[DFT (PBEsol)] Cu3Ti2Si (P63/mmc): unit cell volume = 156.5 Å³, number of formula units Z = 2
[HSE06 hybrid DFT] AlB4As5 (R3m): unit cell volume (hexagonal axes) = 457.8 Å³, number of formula units Z = 3
[r2SCAN+rVV10] BiSb2S5 (C2): unit cell volume = 3232 Å³, number of atoms in the cell = 128
[DFT-LDA] CsCl-type LiPd (Pm-3m): unit cell volume = 24.20 Å³, number of formula units Z = 1
[PET-OMat-S (machine-learned potential)] Sn2Ba3Ge2 (Immm): unit cell volume = 493.1 Å³, number of formula units Z = 2
[DFT (PBEsol)] Ga2NAs (P3m1): unit cell volume = 66.55 Å³, number of atoms in the cell = 4, volume per atom = 16.64 Å³
[DFT-LDA] Heusler Co2FeGe: unit cell volume (16 atoms) = 174.6 Å³
[DFT-LDA] PdRuGe2 (P21): unit cell volume = 114.0 Å³, number of atoms in the cell = 8
[PET-OMAD-S (machine-learned potential)] Ir6TaNb (P-6m2): unit cell volume = 116.7 Å³, number of formula units Z = 1
[SCAN+rVV10] AlGa2PAs2 (I-4m2): unit cell volume = 261.4 Å³, number of formula units Z = 2, volume per atom = 21.78 Å³
[r2SCAN+U] Mn7Pr8O24 (P-1): unit cell volume (Z = 1) = 465.7 Å³, volume per atom = 11.94 Å³
[r2SCAN0] Al2CuO4 spinel: unit cell volume (Z = 8) = 518.0 Å³
[r2SCAN meta-GGA] Sc2S3 (C2/m): unit cell volume (Z = 8) = 862.4 Å³
[r2SCAN+U] CrFeBa2O5 (P4/nmm): unit cell volume (18 atoms) = 256.3 Å³
[DFT (PBE)] Ni3Cu3WTi (Pmm2): unit cell volume = 101.4 Å³, number of formula units Z = 1
[r2SCAN+rVV10] BePt2Ca (P63/mmc): unit cell volume = 141.0 Å³, number of atoms in the cell = 8, volume per atom = 17.63 Å³
[r2SCAN+U] Ce2SiO4Te (Pbcm): unit cell volume (32 atoms) = 528.0 Å³, volume per atom = 16.50 Å³
[PET-OMAD-S+D3(BJ) (machine-learned potential)] InGaSe2 (P63mc): unit cell volume = 201.0 Å³, number of formula units Z = 2
[r2SCAN meta-GGA] PtLuAs (P63/mmc): unit cell volume = 232.0 Å³, number of atoms in the cell = 12
[DFT (PBEsol)] Ni5CoPtFe2 (Cm): unit cell volume = 201.1 Å³, number of atoms in the cell = 18
[r2SCAN meta-GGA] CaCuN (Pmmm): unit cell volume (Z = 3) = 136.8 Å³, volume per atom = 15.20 Å³
[AM05] Bi3Au2 (P63/mmc): unit cell volume (10 atoms) = 267.1 Å³
[r2SCAN meta-GGA] Ti4AuAg (P4/mmm): unit cell volume (6 atoms) = 102.3 Å³
[HSE06+D3(BJ)] VHfS4 (P-6m2): unit cell volume = 112.9 Å³, number of formula units Z = 1
[rev-vdW-DF2] NbSeS (R-3m): unit cell volume (hexagonal axes, 18 atoms) = 375.0 Å³
[PET-MAD-S 1.6 (machine-learned potential)] PtAuSn8 (C222): unit cell volume = 496.6 Å³, number of atoms in the cell = 20
[r2SCAN+rVV10] ScBaTe3 (C2/m): unit cell volume = 725.6 Å³, number of atoms in the cell = 20, volume per atom = 36.28 Å³
[PET-OMat-S (machine-learned potential)] Pd5Co3 (P4/mmm): unit cell volume = 110.5 Å³, number of formula units Z = 1
[DFT (PBE)] ThUAl4 (F-43m): unit cell volume (Z = 4) = 493.0 Å³, volume per atom = 20.54 Å³
[DFT (PBEsol)] Hf3CN2 (C2/m): unit cell volume = 139.7 Å³, number of atoms in the cell = 12
[SCAN] Hg2SSe (R3m): unit cell volume (hexagonal axes) = 328.8 Å³, number of formula units Z = 3
[vdW-DF3-opt2] CsInCl3 (I4/m): unit cell volume (100 atoms) = 3129 Å³